Computed values

Compound, Space group, Method, Result
TlCuScBr6, C2, r2SCAN+rVV10 shifted to the HSE06 gap, theoretical optical absorption onset relative to E_g 0.02 eV; photon energy hν at the 10 per micron onset of direct absorption 1.48 eV; direct contribution to the absorption coefficient at 589 nm 5.2 per μm; η_max of an ideal 0.5 μm thick solar cell (direct transitions only) 32.5 %
SrPtV2O8, P-3m1, r²SCAN, V_zz(Sr) -10.8 ×10²¹ V/m²; η of the EFG at Sr 0.00; unsigned quadrupole coupling constant (QCC) of Sr 79.9 MHz; highest-frequency Sr NQR line 13.3 MHz; V_zz(V) 0.18 ×10²¹ V/m²; η of the EFG at V 0.00